Computed values

Formula  Method  Volume of the conventional unit cell [Å³]  Number of formula units Z  Volume per atom [Å³]
Ga1 P1  DFT (PBEsol)  160.9  4  20.12